* monoclinic CsRbIn2Br6 (Cm, monoclinic): r²SCAN static dielectric constant 5.3
* rhombohedral MgNiFe4O8 (R3m, rhombohedral): r2SCAN+U and HSE06 static dielectric constant 13.6